| Formula | Space group | Theory | Result |
|---|---|---|---|
| SbTe2 | No. 164 | r2SCAN | root mean square Fermi velocity 10.59 10⁵ m/s; ωp,a 6.92 eV; ωp (E ∥ b) 6.92 eV; unscreened plasma frequency along c 8.09 eV |
| Td-WTe2 | - | r2SCAN | root mean square Fermi velocity 2.40 10⁵ m/s; ωp,a 1.12 eV; ωp (E ∥ b) 0.92 eV; unscreened plasma frequency along c 0.63 eV; in-plane ⟨ωp⟩ (r2SCAN) 1.02 eV |
| Ni5Te4 | Pmm2 | r2SCAN | root mean square Fermi velocity 3.48 10⁵ m/s; ωp,a 3.69 eV; ωp (E ∥ b) 2.75 eV; unscreened plasma frequency along c 2.23 eV |
| Re2MnOsIr4 | No. 51 | r2SCAN | root mean square Fermi velocity 3.60 10⁵ m/s; ωp,a 4.60 eV; ωp (E ∥ b) 4.67 eV; unscreened plasma frequency along c 1.94 eV |